C3Si7 (space group Imm2, no. 44) by r²SCAN → unit cell volume (20 atoms) 270.4 Å³
Sn2HfSiO8 (space group C2/m) by PBEsol → volume of the unit cell 265.1 Å³, number of formula units Z 2
Ge2ZrTiO6 (space group I4mm, no. 107) by PBEsol → cell volume 264.0 Å³, number of formula units Z 2
ScBr3 (scandium(III) bromide) (space group C2/m, no. 12) by r²SCAN+D4 → cell volume (Z = 4) 493.9 Å³, volume per atom 30.87 Å³
Fe4Ge (space group I4/m, no. 87) by SevenNet-l3i5 (machine-learned potential) (remark: doubtful: it relaxed to a cell whose proportions differ from the given one's by over 8%) → unit cell volume (Z = 2) 121.1 Å³, volume per atom 12.11 Å³
ordered Hf0.5Zr0.5In3 (space group I4mm, no. 107) by PBEsol → cell volume (16 atoms) 345.9 Å³, volume per atom 21.62 Å³
NaHg2In2 (space group I4/mmm, no. 139) by r²SCAN+rVV10 → unit cell volume (Z = 2) 262.7 Å³
In2PAs (space group R-3m, no. 166) by MACE-MPA-0 (machine-learned potential) → unit cell volume (hexagonal axes) 266.6 Å³, number of formula units Z 3
PtTa2S3Se3 (space group P3m1, no. 156) by r²SCAN+rVV10 → unit-cell volume 188.5 Å³, number of formula units Z 1
SbFeO2F2 (space group C2/c, no. 15) by PET-OMat-S (machine-learned potential) → unit cell volume 334.0 Å³, number of formula units Z 4
Ba2Mg2PbGe (space group Imma, no. 74) by optB88-vdW → unit cell volume 758.8 Å³, number of atoms in the cell 24
PdCu4Mg3Zn (space group Fmm2, no. 42) by PBEsol → conventional cell volume (Z = 4) 508.2 Å³
SrLaAg2As2 (space group P-3m1, no. 164) by PBEsol → volume of the conventional unit cell (Z = 1) 141.6 Å³, volume per atom 23.61 Å³
InI (space group Cmcm) by r²SCAN → cell volume 303.0 Å³, number of atoms in the cell 8
HfAu4 (space group Pnma) by r²SCAN → volume of the conventional unit cell 356.8 Å³, number of atoms in the cell 20
MgHgI4 (space group P21/m, no. 11) by PET-OMAD-S+D3(BJ) (machine-learned potential) → volume of the conventional unit cell 435.1 Å³, number of formula units Z 2, volume per atom 36.26 Å³